{"compound": "HfNa2O3", "space_group": "C2/m", "method": "r2SCAN", "unit cell volume (Z = 4) [Å³]": 293.5}
{"compound": "EuKS2", "space_group": "R-3m", "method": "r2SCAN", "unit-cell volume (hexagonal axes) [Å³]": 328.6, "number of atoms in the cell": 12}
{"compound": "AuPt5Ni26Ge31B", "space_group": "Pm", "method": "r2SCAN", "unit cell volume (64 atoms) [Å³]": 884.5, "volume per atom [Å³]": 13.82}
{"compound": "ZnBeSe2", "space_group": "I-42d", "method": "PBE", "cell volume [Å³]": 324.1, "number of formula units Z": 4, "volume per atom [Å³]": 20.26}
{"compound": "Al2CuTi", "space_group": "P4/mmm", "method": "PBEsol", "volume of the conventional unit cell (4 atoms) [Å³]": 57.14, "volume per atom [Å³]": 14.28}
{"compound": "Si4C3Sn", "space_group": "Cm", "method": "GFN1-xTB (tight binding)", "unit cell volume (Z = 2) [Å³]": 228.8}
{"compound": "CuNiScMg", "space_group": "F-43m", "method": "LDA", "unit cell volume (16 atoms) [Å³]": 230.7}
{"compound": "Ta2C", "space_group": "Pnnm", "method": "PBE", "unit cell volume [Å³]": 83.52, "number of atoms in the cell": 6}
{"compound": "SnTaZr2Se8", "space_group": "Pm", "method": "r²SCAN+D3(BJ)", "cell volume V [Å³]": 301.6, "number of formula units Z": 1}
{"compound": "cryolite-type ScNa3Cl6", "method": "r²SCAN+rVV10", "cell volume [Å³]": 457.0, "number of formula units Z": 2, "volume per atom [Å³]": 22.85}
{"compound": "SnAlZn2Rh4", "space_group": "P4/mmm", "method": "r2SCAN", "volume of the unit cell (8 atoms) [Å³]": 112.5}
{"compound": "ReTaS3Te", "space_group": "P3m1", "method": "r²SCAN+D3(BJ)-ATM", "cell volume V [Å³]": 119.0, "number of atoms in the cell": 6}
{"compound": "CaSO4", "space_group": "Pmn21", "method": "SevenNet-0 (machine-learned potential)", "unit-cell volume [Å³]": 164.2, "number of formula units Z": 2, "volume per atom [Å³]": 13.69}
{"compound": "AlInCa4", "space_group": "C2/c", "method": "r2SCAN", "unit-cell volume [Å³]": 775.7, "number of formula units Z": 4}
{"compound": "Ni4NbP2", "space_group": "P42/mnm", "method": "r2SCAN", "unit cell volume (Z = 2) [Å³]": 162.0, "volume per atom [Å³]": 11.57}
{"compound": "Ga7InAg8O16", "space_group": "C2/m", "method": "r²SCANh", "cell volume [Å³]": 780.8, "number of formula units Z": 2, "volume per atom [Å³]": 12.20}
{"compound": "WK3O3F3", "space_group": "I4mm", "method": "r²SCAN+rVV10", "unit cell volume [Å³]": 350.6, "number of atoms in the cell": 20}
{"compound": "spinel LiTi2O4", "space_group": "Fd-3m", "method": "vdW-DF3-opt2", "cell volume [Å³]": 588.0, "number of atoms in the cell": 56}
{"compound": "Pb2Mg2SeTe3", "space_group": "P-4m2", "method": "MS1", "unit cell volume [Å³]": 301.9, "number of atoms in the cell": 8}
{"compound": "MnMgO3", "space_group": "R-3", "method": "r2SCAN", "cell volume V (hexagonal axes) [Å³]": 288.6, "number of formula units Z": 6, "volume per atom [Å³]": 9.620}
{"compound": "ThCo2Ni3", "space_group": "Cmmm", "method": "r2SCAN", "unit cell volume [Å³]": 167.2, "number of formula units Z": 2}
{"compound": "ReW3S7Te", "space_group": "P3m1", "method": "rVV10", "cell volume V (12 atoms) [Å³]": 231.7}
{"compound": "tetragonal spinel Fe2CuO4", "method": "r2SCAN", "volume of the conventional unit cell [Å³]": 294.3, "number of atoms in the cell": 28}
{"compound": "Al5RhTa", "space_group": "P4/mmm", "method": "LDA", "unit-cell volume (7 atoms) [Å³]": 109.1}